Simulation summary

Within r²SCAN, ordered Cs0.5Na0.5CdSb in C2/m is found to have a volume of the conventional unit cell (12 atoms) of 394.1 Å³.